First-principles data

- KLiBi2O6 (potassium lithium bismuth oxide) in R3, no. 146: PBE unit-cell volume (hexagonal axes, 30 atoms) 445.3 Å³
- C4H12I2CuN20 in P4nc, no. 104: SevenNet-l3i5+D3(BJ) (machine-learned potential) (remark: doubtful: it relaxed to a cell whose proportions differ from the given one's by over 8%) unit-cell volume 912.6 Å³, number of formula units Z 2, volume per atom 11.70 Å³
- MgZn4O5 (magnesium zinc oxide) in Immm, no. 71: rigid-ion Morse (force field) unit-cell volume 182.9 Å³, number of formula units Z 2
- Ta-Ti-Zn compound TaTiZn4 in Pmmm, no. 47: r²SCAN+D3(BJ) unit-cell volume 88.04 Å³, number of formula units Z 1
- C3 Ge1 Si2 Sn2 in Fmm2, no. 42: MACE-MPA-0 (machine-learned potential) unit-cell volume (32 atoms) 502.2 Å³
- AgAuGa2Te4 (silver gold gallium telluride) in P1, no. 1: HSE06 (remark: doubtful: it relaxed to a cell whose proportions differ from the given one's by over 8%) unit-cell volume 252.2 Å³, number of atoms in the cell 8
- Sc-Rh-Co-In compound ScRhCoIn in F-43m, no. 216: r2SCAN unit-cell volume (Z = 4) 248.7 Å³
- bcc In: PBEsol unit-cell volume 51.82 Å³, number of atoms in the cell 2, volume per atom 25.91 Å³
- NbNiSi (niobium nickel silicide) in P-62m, no. 189: PBEsol unit-cell volume (Z = 3) 119.7 Å³, volume per atom 13.29 Å³
- hcp Co in P63/mmc: r²SCAN+D3 unit-cell volume 20.98 Å³, number of atoms in the cell 2
- Ti-Ta-Tl compound TiTa2Tl in P4/nmm, no. 129: r2SCAN unit-cell volume (8 atoms) 158.2 Å³
- Hf-Rh-Sn compound Hf2Rh5Sn in Pbam, no. 55: r2SCAN unit-cell volume (16 atoms) 252.8 Å³
- As4 Hg2 Si1 Sn1 in I-4, no. 82: LDA unit-cell volume (16 atoms) 406.9 Å³
- LiFeAs in I-4m2: r2SCAN unit-cell volume (6 atoms) 98.22 Å³
- ThRu3B2 in P6/mmm: r2SCAN unit-cell volume 81.00 Å³, number of atoms in the cell 6, volume per atom 13.50 Å³
- Zr2CoNiSi2 in Pmc21: PBEsol unit-cell volume 173.9 Å³, number of atoms in the cell 12
- SrLaTc4Si4 (strontium lanthanum technetium silicide) in P4/mmm, no. 123: r2SCAN unit-cell volume (Z = 1) 186.2 Å³, volume per atom 18.62 Å³
- Co5MnAu6O12 (cobalt manganese gold oxide) in C2/m, no. 12: HSE06 unit-cell volume (48 atoms) 534.2 Å³
- AuAg3In in R3m: SevenNet-l3i5 (machine-learned potential) unit-cell volume (hexagonal axes, Z = 3) 288.3 Å³, volume per atom 19.22 Å³
- Se2 Si1 in P4_2/mnm, no. 136: r2SCAN unit-cell volume (6 atoms) 132.4 Å³, volume per atom 22.07 Å³
- B2 C1 La1 Pt2 in I4/mmm, no. 139: r2SCAN unit-cell volume 162.1 Å³, number of atoms in the cell 12, volume per atom 13.51 Å³
- Cs3PO2S2 in Imm2: PET-OMat-S (machine-learned potential) unit-cell volume (Z = 2) 502.1 Å³
- CsGeSbI6 in P312: LAK unit-cell volume (Z = 1) 457.3 Å³
- PtSnSe4 (platinum tin selenide) in C2/m, no. 12: r²SCAN+D3(BJ) unit-cell volume 289.5 Å³, number of atoms in the cell 12, volume per atom 24.13 Å³